First-principles data

K2BaSiTe4 (I-42m) by r2SCAN+rVV10 -> hole mass (in the ab plane) 0.70 m_e, hole mass (along c) 1.7 m_e